Calculations on holes in the valence band of Rh3PrC [#221] with HSE06 yield a Seebeck coefficient S at T = 300 K and doping concentration 1e+18 cm⁻³ of -5 uV/K, a Seebeck coefficient S at T = 300 K and doping concentration 1e+19 cm⁻³ of -5 uV/K, a Seebeck coefficient S at T = 300 K and doping concentration 1e+20 cm⁻³ of -5 uV/K and a Seebeck coefficient S at T = 300 K and doping concentration 1e+21 cm⁻³ of 0 uV/K.
Calculations on electrons in the conduction band of K2NaN3H6 [#84] with r2SCAN + SOC yield a Seebeck coefficient S at T = 300 K and doping concentration 1e+18 cm⁻³ of -400 uV/K, a Seebeck coefficient S at T = 300 K and doping concentration 1e+19 cm⁻³ of -210 uV/K and a Seebeck coefficient S at T = 300 K and doping concentration 1e+20 cm⁻³ of -68 uV/K.
With HSE06 + SOC, we obtain for electrons in the conduction band of AlScO3 [#148] a Seebeck coefficient S at T = 300 K and doping concentration 1e+18 cm⁻³ of -763 uV/K, a Seebeck coefficient S at T = 300 K and doping concentration 1e+19 cm⁻³ of -564 uV/K, a Seebeck coefficient S at T = 300 K and doping concentration 1e+20 cm⁻³ of -367 uV/K and a Seebeck coefficient S at T = 300 K and doping concentration 1e+21 cm⁻³ of -173 uV/K.
With r2SCAN + SOC, we obtain for electrons in In4GeS4 [Pa-3] a Seebeck coefficient S at T = 300 K and doping concentration 1e+18 cm⁻³ of -266 uV/K, a Seebeck coefficient S at T = 300 K and doping concentration 1e+19 cm⁻³ of -103 uV/K and a Seebeck coefficient S at T = 300 K and doping concentration 1e+20 cm⁻³ of -26 uV/K.